* Zn4SeTeS2 (Cm): GGA-PBEsol unit cell volume 353.3 Å³, number of formula units Z 2
* Ca₅Ta₄O₁₅ (P3̄c1): r2SCAN meta-GGA volume of the unit cell 605.3 Å³, number of formula units Z 2
* ferroelectric LiNbO₃: PET-OMat-S (machine-learned potential) cell volume V (hexagonal axes) 331.7 Å³, number of formula units Z 6
* PdTaF₆ (Fm3̄m): MACE-MPA-0 (machine-learned potential) cell volume (Z = 4) 664.4 Å³
* Ba₃SrO₄ (Pm3̄m): r2SCAN meta-GGA volume of the unit cell 163.0 Å³, number of formula units Z 1
* NiPdZn₅ (P4/mmm): GGA-PBEsol cell volume V (7 atoms) 97.92 Å³, volume per atom 13.99 Å³
* zinc-blende GaSb (F-43m): GGA-PBEsol unit cell volume (Z = 4) 228.3 Å³, volume per atom 28.54 Å³
* Nb₂VCuAu (I4mm): r2SCAN meta-GGA conventional cell volume 156.6 Å³, number of atoms in the cell 10, volume per atom 15.66 Å³
* ScAl₄InN₆ (Cm): GGA-PBE unit cell volume (24 atoms) 236.2 Å³
* Mg₈Pt₂Zn (Immm): r2SCAN meta-GGA unit cell volume 410.1 Å³, number of formula units Z 2, volume per atom 18.64 Å³
* Cs2TiPCl (P-6m2): SevenNet-0 (machine-learned potential) conventional cell volume (Z = 1) 188.2 Å³, volume per atom 37.64 Å³
* Ta₂V₃C₄ (C2/m): r2SCAN meta-GGA unit cell volume (Z = 2) 194.4 Å³
* FeIrSi (Pnma): r2SCAN meta-GGA cell volume 163.8 Å³, number of atoms in the cell 12, volume per atom 13.65 Å³
* Nb₄SnC₂As (P6̄m2): r2SCAN meta-GGA cell volume V 121.3 Å³, number of formula units Z 1
* In₃Ga₂As₄P (Cm): GGA-PBEsol unit cell volume 505.9 Å³, number of formula units Z 2
* Zr₃MoSi₄ (Pm): PET-OMat-S (machine-learned potential) cell volume (Z = 1) 134.2 Å³